With r2SCAN+rVV10, we obtain for ikunolite (Bi4S3) a volume of the unit cell (hexagonal axes, Z = 3) of 598.3 Å³.
Calculations on beta-GeTe with HSE06 yield a unit cell volume of 211.1 Å³ and a number of atoms in the cell of 8.
With r2SCAN+D4, we obtain for Bi3Sb2Br2 (space group R-3m) a unit cell volume (hexagonal axes) of 693.4 Å³ and a number of atoms in the cell of 21.
Calculations on MnCoO4 (manganese cobalt oxide) (space group C2/m) with rVV10 (remark: doubtful) yield a conventional cell volume of 122.5 Å³, a number of formula units Z of 2 and a volume per atom of 10.21 Å³.
Calculations on intermetallic LiScAgAl (space group F-43m) with mBEEF yield a cell volume V of 268.8 Å³ and a number of formula units Z of 4.
With PBEsol, we obtain for Sr3RuO5 (space group Immm) a conventional cell volume of 257.7 Å³, a number of atoms in the cell of 18 and a volume per atom of 14.32 Å³.
Calculations on Co4CuAgAl2 (space group Cmmm) with HISS yield a volume of the unit cell (16 atoms) of 215.7 Å³.
With r²SCAN, we obtain for K2NaTlF6 (potassium sodium thallium fluoride) (space group Fm-3m) a unit-cell volume (Z = 4) of 657.2 Å³.
Calculations on AuIr7N16 (gold iridium nitride) (space group P1) with r²SCAN yield a unit cell volume (Z = 1) of 224.4 Å³ and a volume per atom of 9.350 Å³.
Calculations on Hf3Al5B (hafnium aluminum boride) (space group R32) with r²SCAN yield a cell volume V (hexagonal axes) of 439.3 Å³ and a number of formula units Z of 3.
Calculations on K3Tl3GeBr8 (space group R-3m) with r2SCAN+rVV10 yield a cell volume V (hexagonal axes) of 1662 Å³ and a number of atoms in the cell of 45.
Calculations on ScNbP2I2 (space group Pm) with PET-OMAD-S+D3(BJ) (machine-learned potential) yield a unit cell volume (Z = 1) of 147.7 Å³.
With r²SCAN, we obtain for intermetallic RhPd4Zn5 (space group P4/mmm) a volume of the unit cell (Z = 1) of 138.4 Å³.
Calculations on BaTaO3 (barium tantalum oxide) (space group Pm-3m) with PBEsol yield a unit cell volume (Z = 1) of 67.45 Å³ and a volume per atom of 13.49 Å³.
With LDA, we obtain for ScAl7N8 (scandium aluminum nitride) (space group P3m1) a unit cell volume of 170.7 Å³, a number of atoms in the cell of 16 and a volume per atom of 10.67 Å³.
With r²SCAN, we obtain for CaAgO2 (calcium silver oxide) (space group C2/m) a volume of the conventional unit cell of 213.6 Å³, a number of formula units Z of 4 and a volume per atom of 13.35 Å³.
With r2SCAN+rVV10, we obtain for SrYCuTe3 (strontium yttrium copper telluride) (space group Pnma) a unit-cell volume of 706.6 Å³ and a number of atoms in the cell of 24.
With PBE, we obtain for Ti2SiGe (space group C2/m) a unit cell volume (8 atoms) of 123.5 Å³ and a volume per atom of 15.44 Å³.
With r²SCAN, we obtain for intermetallic MgScPtCu (space group F-43m) a unit-cell volume (Z = 4) of 261.2 Å³.
With r²SCAN, we obtain for NaGeSbO5 (space group C2/c) a unit cell volume of 395.2 Å³ and a number of formula units Z of 4.
Calculations on Ga3Al2As3P2 (space group Cm) with PBEsol yield a unit cell volume of 434.0 Å³ and a number of formula units Z of 2.
With r²SCAN, we obtain for K2SI3Br3 (space group Fmm2) a unit-cell volume (Z = 4) of 1268 Å³.
Calculations on intermetallic HfMo2Mn (space group F-43m) with PET-OMat-S (machine-learned potential) yield a cell volume (16 atoms) of 249.5 Å³.
Calculations on intermetallic NiZnGa4 (space group C2/m) with MACE-MPA-0 (machine-learned potential) yield a volume of the conventional unit cell of 203.6 Å³, a number of atoms in the cell of 12 and a volume per atom of 16.97 Å³.
Calculations on CaAu3SnGe (calcium gold tin germanide) (space group P-6m2) with rev-vdW-DF2 yield a unit cell volume of 136.3 Å³ and a number of atoms in the cell of 6.
Calculations on WMoO4 (tungsten molybdenum oxide) (space group P-1) with r²SCAN yield a conventional cell volume of 133.0 Å³ and a number of formula units Z of 2.
With PET-OMAD-S (machine-learned potential), we obtain for TiTa2Mo4 (space group C2/m) a cell volume V of 223.9 Å³, a number of atoms in the cell of 14 and a volume per atom of 15.99 Å³.
With HSE06, we obtain for HfWPd2Si2 (hafnium tungsten palladium silicide) (space group Pmn2_1) a unit-cell volume of 180.2 Å³ and a number of formula units Z of 2.
Calculations on Ba4La2HfTi5H6O12 (space group P-3m1) with r²SCAN yield a unit cell volume (30 atoms) of 397.2 Å³ and a volume per atom of 13.24 Å³.
With PBE, we obtain for Li2MnCoP2 (space group P-4m2) a volume of the unit cell of 80.72 Å³ and a number of atoms in the cell of 6.
With r²SCAN, we obtain for intermetallic WPt3 (space group P2/m) a unit-cell volume (Z = 2) of 122.8 Å³.
Calculations on Cs3V2O5F4 (space group P1) with r²SCAN yield a unit cell volume (28 atoms) of 585.5 Å³ and a volume per atom of 20.91 Å³.